Computed values

Calculations on Rb₃Ag₃P₂ in #166 with r2SCAN+rVV10 yield a r2SCAN Boltzmann-transport lattice thermal conductivity κl along the best-conducting direction at room temperature of 0.92 W m-1 K-1.
Calculations on Mg2PN3 in Cmc21 with r2SCAN meta-GGA yield a r2SCAN Boltzmann-transport lattice thermal conductivity κl along the best-conducting direction at room temperature of 31.35 W m-1 K-1.
Calculations on CdGe8S in R3m (temperature: 300) with r2SCAN meta-GGA yield a r2SCAN Boltzmann-transport lattice thermal conductivity κl along the best-conducting direction at room temperature of 18.33 W m-1 K-1, an isotropic average of the lattice thermal conductivity tensor at room temperature without isotopic disorder (phonon Boltzmann equation, r2SCAN meta-GGA) of 16.15 W m-1 K-1, a four-phonon contribution to the total scattering rate of heat-carrying phonons at room temperature (BTE, r2SCAN) of 11.7 %, a phonon mean free path at 50% cumulative lattice thermal conductivity at room temperature (BTE, r2SCAN) of 66.8 nm, a lattice thermal conductivity along the a axis at room temperature from the Boltzmann transport equation with r2SCAN of 18.33 W m-1 K-1 and a lattice thermal conductivity along the b axis at room temperature (BTE, r2SCAN) of 18.33 W m-1 K-1.
Calculations on chalcopyrite CuBS₂ with r2SCAN meta-GGA yield a r2SCAN Boltzmann-transport lattice thermal conductivity κl along the best-conducting direction at room temperature of 12.84 W m-1 K-1.
Calculations on breyite (CaSiO₃) with r2SCAN meta-GGA yield a r2SCAN Boltzmann-transport lattice thermal conductivity κl along the best-conducting direction at room temperature of 3.67 W m-1 K-1.
Calculations on raspite (PbWO₄) in #14 with r2SCAN meta-GGA yield a r2SCAN Boltzmann-transport lattice thermal conductivity κl along the best-conducting direction at room temperature of 1.81 W m-1 K-1.